Calculated properties

## tetragonal Ba₂MnZn₂As₂O₂ (I4/mmm)
r2SCAN meta-GGA results
remark: the magnetic order is undecided
magnetization M: 0.00 Bohr magnetons per atom

## orthorhombic Rh₂B (Pnma)
r2SCAN meta-GGA results
magnetization M: 0.00 Bohr magnetons per atom

## rhombohedral Sc₂NCl (R3̄m)
r2SCAN meta-GGA results
magnetization M: 0.00 Bohr magnetons per atom

## rhombohedral MgNi₃O₆ (R3)
r2SCAN+U results
magnetization M: 0.20 Bohr magnetons per atom